We ran Eliashberg theory (on r2SCAN's linear response, with PBEsol's spin-orbit correction) on orthorhombic Ba3Au4Al4 (space group No. 71) (spin-orbit: if heavy) and found that its coherence length ξ of the defect-free superconductor from r2SCAN, with any correction for spin-orbit interaction is 199 nm and its λ⟨ω²⟩ (r2SCAN, with any SOC correction) is 125 meV².